Simulation summary

Q: What does r2SCAN meta-GGA give for NaLiGe4O9 in Pca21?
A: The distance between the nearest germanium and oxygen atoms is 1.73 Å, the distance between the nearest lithium and oxygen atoms is 1.89 Å and the distance between the nearest sodium and oxygen atoms is 2.31 Å.

Q: What does r2SCAN meta-GGA give for Al₃Co₂Ti₃ in P6̄2m, #189?
A: The distance between the nearest titanium and cobalt atoms is 2.50 Å and the distance between the nearest cobalt and aluminum atoms is 2.65 Å.

Q: What does r2SCAN meta-GGA give for InPt₅Pd₂ in Pbam, #55?
A: The distance between the nearest palladium and indium atoms is 2.76 Å, the distance between the nearest palladium and platinum atoms is 2.77 Å and the smallest platinum–platinum separation d_min is 2.77 Å.

Task: estimate the r2SCAN meta-GGA result for MoTi₂Hf in Immm, #71.
Answer: distance between the nearest titanium and molybdenum atoms 2.62 Å and distance between the nearest hafnium and molybdenum atoms 2.86 Å